DFT results

Crystal	Space group	Method	Absorption of a small sphere in water (400 to 700 nm) [μm²/μm³]	Absorption of a small sphere in water (700 to 1350 nm) [μm²/μm³]
Ru5 V4 W1	P4/mmm	DFT-r2SCAN	6.9	3.4
MgZrPt	Pnma	DFT-r2SCAN	18	6.9
Ir2In2B	Immm	DFT-r2SCAN	20	8.0
CaNi5Si3	Cmcm	DFT-r2SCAN	21	5.0
Al2 Cu2 Hf2 Ni1 Pd1	P-4m2	DFT-r2SCAN	16	5.3
Al2 Ba1 Cu3	Cmcm	DFT-r2SCAN	18	6.3
Au2 Mg3 Pd2	C2/m	DFT-r2SCAN	24	3.3
ScMgIn2	P4/mmm	DFT-r2SCAN	15	4.4